DFT results

r2SCAN meta-GGA run on AuAg7F12 (space group Immm, #71) finished: cell volume per atom = 15.4 Å^3/atom
r2SCAN+rVV10 run on Sn2AuSb2 (space group Pbam, #55) finished: cell volume per atom = 26.0 Å^3/atom
rev-vdW-DF2 run on WTaS2Se2 (space group Pm, #6) finished: cell volume per atom = 20.0 Å^3/atom
r2SCAN meta-GGA run on Ir5RhFe6 (space group Cmmm, #65) finished: cell volume per atom = 13.3 Å^3/atom